formula; symmetry; method; conventional cell volume [Å³]; number of formula units Z
intermetallic Ta2MoPd; P4/mmm; r2SCAN; 66.35; 1